First-principles data

When Y_Yb in YbPdCu4 (space group #216) (substituted fraction x = 1/4) is calculated with MACE-MPA-0 (machine-learned potential), the energy of substitution is -0.03 eV.
When Cl substituting for S (site 3 of 3) in ZrPtS3Se (space group P3m1) (1 in 12) is calculated with r²SCAN+D3(BJ), the energy of substitution is -0.18 eV.